Simulation summary

monoclinic CBTS [No. 5] was studied in DFT-r2SCAN, where its me* equals 0.35 m_e.
orthorhombic Ga2BN3 [No. 44] (at 5 GPa) was studied in DFT-r2SCAN, where its me* equals 0.30 m_e.
Cs2VOF4·H2O [C2/c] was studied in r²SCAN+U, where its me* equals 9.80 m_e.
cubic KBaSb [No. 216] was studied in LAK (remark: doubtful), where its me* equals 0.25 m_e.
Within DFT-PBEsol, rhombohedral MgZn4Se2Te3 [No. 160] (+2% uniaxial strain along [11-20]) is found to have a me* of 0.10 m_e.
SNAS (Sr3Al3NbSi2O14) was studied in DFT-r2SCAN, where its me* equals 5.90 m_e.
orthorhombic C8H8Cl2N4Zn [No. 68] was studied in r²SCAN+rVV10, where its me* equals 3.40 m_e.
Within BEEF-vdW, tetragonal AgAlSnS4 [No. 82] is found to have a me* of 0.28 m_e.
Within DFT-HSE06, stannite-type CuMn2InSe4 (+1% uniaxial strain along [110], other dimensions held) is found to have a me* of 0.20 m_e.
Within r²SCAN+U, monoclinic Gd3U2O10 [No. 8] is found to have a me* of 5.90 m_e.
orthorhombic SrB2Te4 [No. 66] was studied in DFT-r2SCAN, where its me* equals 0.39 m_e.
Within DFT-r2SCAN, RhGeSbO6 [P-31c] is found to have a me* of 1.20 m_e.
orthorhombic CsLi2As [No. 59] was studied in DFT-r2SCAN, where its me* equals 0.27 m_e.
tetragonal Sr2AlWO6 [No. 139] was studied in r²SCAN+U, where its me* equals 1.10 m_e.
tetragonal TlIn2Br2Cl [No. 139] was studied in r²SCAN+rVV10, where its me* equals 0.32 m_e.
Within DFT-r2SCAN, orthorhombic Y2TiO5 [No. 62] is found to have a me* of 2.50 m_e.
Within DFT-r2SCAN, Mg2SiO4 [I-42d] is found to have a me* of 0.42 m_e.
Ba3MgSi2O8 [P-3] was studied in DFT-r2SCAN, where its me* equals 1.10 m_e.
Within DFT-PBEsol, trigonal Ce2N2S [No. 164] is found to have a me* of 3.19 m_e.
orthorhombic BaMgMnS3 [No. 63] was studied in DFT-r2SCAN, where its me* equals 0.68 m_e.
Within DFT-r2SCAN, monoclinic KEuCuH4 [No. 11] is found to have a me* of 0.72 m_e.
cubic Li4MgZn3As4 [No. 215] was studied in DFT-PBEsol, where its me* equals 0.07 m_e.
Within DFT-r2SCAN, tetragonal NiZnC4N4 [No. 132] is found to have a me* of 1.80 m_e.
rhombohedral platinum(II) bromide [No. 166] was studied in r²SCAN+rVV10, where its me* equals 1.90 m_e.
tetragonal KMnClF2 [No. 123] was studied in r²SCAN+U, where its me* equals 0.49 m_e.
Within r²SCAN+D4, GaSCl [Amm2] (-0.75% biaxial strain in the (001) plane) is found to have a me* of 0.32 m_e.
monoclinic Li3TbBi2S6 [No. 12] was studied in DFT-r2SCAN, where its me* equals 0.53 m_e.
A sheet of rhombohedral ordered GaSe0.5S0.5 [No. 160] (2 layers) was studied in DFT (LDA), where its me* equals 0.40 m_e.
Within r²SCAN+rVV10, triclinic Cs2LiNbS4 [No. 2] is found to have a me* of 2.30 m_e.
Within DFT-r2SCAN, monoclinic Sb3O4F [No. 13] is found to have a me* of 1.00 m_e.
Na3PaO4 [Fmmm] was studied in DFT-r2SCAN, where its me* equals 24.00 m_e.
hexagonal TlPuSe2 [No. 194] was studied in r²SCAN+rVV10, where its me* equals 8.40 m_e.